Calculated properties

Formula  Space group  Method  Result
Sc2CuAgS4  #121  SevenNet-l3i5 (machine-learned potential)  volume of the unit cell (Z = 2) 368.4 Å³; volume per atom 23.03 Å³
PdNi4Sc  #216  PBE  volume of the unit cell 311.8 Å³; number of atoms in the cell 24; volume per atom 12.99 Å³
Eu2STe  #26  SevenNet-l3i5 (machine-learned potential)  volume of the unit cell 264.5 Å³; number of formula units Z 2; volume per atom 33.07 Å³
Bi2O3  #31  r2SCAN+rVV10  volume of the unit cell 169.7 Å³; number of formula units Z 2
ZnRuBa2N  #123  LDA  volume of the unit cell (5 atoms) 117.8 Å³; volume per atom 23.56 Å³
MgGeF6  #148  r2SCAN+rVV10  volume of the unit cell (hexagonal axes) 273.6 Å³; number of atoms in the cell 24; volume per atom 11.40 Å³
Sc3InO6  #8  SevenNet-l3i5 (machine-learned potential)  volume of the unit cell 254.7 Å³; number of formula units Z 2
CuO  F-43m  HSE06  volume of the unit cell (Z = 4) 89.69 Å³; volume per atom 11.21 Å³
AlGe3MoN5  #29  r²SCAN  volume of the unit cell (80 atoms) 1011 Å³
MoTi4C4  #87  r²SCAN  volume of the unit cell 201.6 Å³; number of atoms in the cell 18; volume per atom 11.20 Å³
HgBr2  #166  vdW-DF  volume of the unit cell (hexagonal axes) 281.1 Å³; number of atoms in the cell 9
MgLa2SiO6  R-3  SevenNet-l3i5 (machine-learned potential)  volume of the unit cell (hexagonal axes, Z = 3) 341.2 Å³